r2SCAN+rVV10 run on C20H12MnN2O4 (C2/c) finished: vibrational entropy S_vib at T = 50 K = 51 J/(mol K), vibrational entropy S_vib at T = 100 K = 129 J/(mol K), vibrational entropy S_vib at T = 200 K = 273 J/(mol K), vibrational entropy S_vib at T = 298 K = 398 J/(mol K), vibrational entropy S_vib at T = 600 K = 745 J/(mol K), vibrational entropy S_vib at T = 1000 K = 1104 J/(mol K)
r2SCAN+rVV10 run on melt-quenched amorphous B-Si-O (cation ratio B:Si = 57:43) (remark: a learned potential made the glass) finished: S_vib(300 K) = 1.66 k_B per atom, zero-point vibrational energy (ZPVE) = 119 meV atom⁻¹